formula & space group & theory & result \\
\hline
dhcp Al & - & DFT (PBE) & unit cell volume 66.17 Å³; number of atoms in the cell 4 \\
As2Te2Se & R-3m & rev-vdW-DF2 & unit cell volume (hexagonal axes) 401.2 Å³; number of formula units Z 3 \\
ruthenium iridium oxide (Ru₂IrO₆) & P3̄m1 & DFT (r2SCAN) & unit cell volume 84.93 Å³; number of atoms in the cell 9 \\
scandium aluminum nitride (Sc₅AlN₆) & Cmmm & hybrid DFT (HSE06) & unit cell volume 261.0 Å³; number of atoms in the cell 24; volume per atom 10.87 Å³ \\
magnesium beryllium sulfide (Mg₂BeS₃) & Cc & PBEsol+D3(BJ) & unit cell volume 451.8 Å³; number of formula units Z 4 \\
cesium gold phosphide (Cs₂AuP) & Cmcm & r2SCAN+rVV10 & unit cell volume (Z = 4) 539.2 Å³ \\
copper tin oxide (CuSnO₂) & P4mm & optB88-vdW & unit cell volume (4 atoms) 61.64 Å³; volume per atom 15.41 Å³ \\
TiRh & R-3m & AM05 & unit cell volume (hexagonal axes, 6 atoms) 88.97 Å³; volume per atom 14.83 Å³ \\
lutetium copper sulfide (LuCuS₂) & P3m1 & WC & unit cell volume (4 atoms) 75.60 Å³ \\
Sr4PbS5 & I4/mmm & WC & unit cell volume (Z = 2) 534.8 Å³ \\
uranium ruthenium silicide (URu₂Si₂) & I4/mmm & SCAN & unit cell volume (Z = 2) 163.0 Å³; volume per atom 16.30 Å³ \\
Mg-Y-Pd compound MgYPd₄ & F4̄3m & HSEsol & unit cell volume (Z = 4) 414.6 Å³ \\
Ta-Ru-Co-Cu compound TaRuCoCu & Pmmm & SOGGA & unit cell volume (Z = 1) 51.35 Å³ \\
Ta-W compound Ta₅W & P4/mmm & DFT (PBEsol) & unit cell volume 103.6 Å³; number of atoms in the cell 6 \\
Zr3Zn & Pm-3m & DFT (PBEsol) & unit cell volume 78.83 Å³; number of atoms in the cell 4 \\
NaHSe & R3m & DFT (PBEsol) & unit cell volume (hexagonal axes) 168.0 Å³; number of formula units Z 3; volume per atom 18.66 Å³ \\
Cd-Ag compound Cd₂Ag₃ & Immm & DFT-LDA & unit cell volume 171.8 Å³; number of atoms in the cell 10 \\
RbMn₂HTe₂ & P4/mmm & r2SCAN+rVV10 & unit cell volume (6 atoms) 146.0 Å³ \\
MgSiSb₂O₈ & Amm2 & DFT (PBEsol) & unit cell volume (24 atoms) 302.0 Å³ \\
Sb2As2Se3Te3 & Pm & PBE+D3(BJ) & unit cell volume 551.9 Å³; number of formula units Z 2; volume per atom 27.60 Å³ \\
tantalum germanide (TaGe) & P6̄m2 & hybrid DFT (HSE06) & unit cell volume 33.38 Å³; number of atoms in the cell 2; volume per atom 16.69 Å³ \\
tin silicide (SnSi₃) & P2/m & DFT (PBEsol) & unit cell volume 185.0 Å³; number of formula units Z 2; volume per atom 23.13 Å³ \\
neodymium molybdenum telluride (NdMo₆Te₈) & R3̄ & PET-OMat-S (machine-learned potential) & unit cell volume (hexagonal axes, 45 atoms) 1141 Å³ \\
Ti2PtNiSn2 & R3m & DFT (PBEsol) & unit cell volume (hexagonal axes, Z = 3) 327.2 Å³ \\